Task: estimate the r2SCAN result for Nb2IrTe4 [C2/m].
Answer: magnetic moment 0.00 μB per formula unit

Q: What does r2SCAN give for Ba4LaIn5 [P4/mmm]?
A: The net moment per formula unit is 0.00 μB.

Task: estimate the PBE result for Ti3TaNb4 [Im-3m].
Answer: total magnetic moment 0.00 μB/formula unit

Q: What does r²SCAN+rVV10 give for RbB(OH)4 [I-4]?
A: The net magnetic moment is 0.00 μB per formula unit.

Q: What does SOGGA give for TiCo3CuAl [Amm2] (remark: another spin order may be lower)?
A: The total magnetic moment per formula unit is 1.41 μB.

Q: What does r2SCAN give for Chevrel phase InMo6S8?
A: The total magnetic moment is 0.00 μB per formula unit.

Q: What does r2SCAN give for Er2UCo2 [C2/m] (remark: 4f moments left out; the magnetic order is undecided)?
A: The total spin moment per formula unit is 0.58 μB.

Task: estimate the WC result for Fe2CoNi [P4/mmm].
Answer: total spin moment 7.71 μB per formula unit